Task: estimate the r²SCAN result for C6H16N6NiS2 (P-1).
Answer: band gap Eg neglecting spin-orbit coupling (r2SCAN) 1.62 eV

Q: What does r²SCAN give for C16H12N8Zn (C2/c)?
A: The band gap Eg neglecting spin-orbit coupling (r2SCAN) is 3.88 eV.

Q: What does r²SCAN give for RbBeI3 (C2/m)?
A: The band gap Eg neglecting spin-orbit coupling (r2SCAN) is 4.58 eV.

Task: estimate the r²SCAN result for Mg2AlTaN4 (Pmn21).
Answer: band gap Eg neglecting spin-orbit coupling (r2SCAN) 3.94 eV

Task: estimate the r²SCAN result for KAgSeO4 (P31c).
Answer: band gap Eg neglecting spin-orbit coupling (r2SCAN) 2.43 eV

Q: What does r²SCAN give for Cs2MgCl4 (Pnma)?
A: The band gap Eg neglecting spin-orbit coupling (r2SCAN) is 5.89 eV.

Task: estimate the r²SCAN result for K2CuAuBr6 (I4/mmm).
Answer: band gap Eg neglecting spin-orbit coupling (r2SCAN) 0.22 eV

Task: estimate the r²SCAN result for C22H20N2O8 (P-1).
Answer: band gap Eg neglecting spin-orbit coupling (r2SCAN) 3.09 eV

Task: estimate the r²SCAN result for AgScSnS4 (Imma).
Answer: band gap Eg neglecting spin-orbit coupling (r2SCAN) 0.37 eV

Task: estimate the r²SCAN result for Ba2InGaS5 (Cmc21).
Answer: band gap Eg neglecting spin-orbit coupling (r2SCAN) 2.04 eV

Q: What does r²SCAN give for C12H18O4 (P-1)?
A: The band gap Eg neglecting spin-orbit coupling (r2SCAN) is 5.21 eV.

Q: What does r²SCAN give for Cs2BaPb2Se4 (C2/m)?
A: The band gap Eg neglecting spin-orbit coupling (r2SCAN) is 1.38 eV.

Task: estimate the r²SCAN result for Sr(HF2)F (P21/c).
Answer: band gap Eg neglecting spin-orbit coupling (r2SCAN) 7.56 eV

Task: estimate the r²SCAN result for Rb2PdPoO6 (P-3m1).
Answer: band gap Eg neglecting spin-orbit coupling (r2SCAN) 2.07 eV

Q: What does r²SCAN give for LiAcNbN3 (C2/c)?
A: The band gap Eg neglecting spin-orbit coupling (r2SCAN) is 1.29 eV.

Q: What does r²SCAN give for C7H13Cl3HgN2 (Cc)?
A: The band gap Eg neglecting spin-orbit coupling (r2SCAN) is 3.63 eV.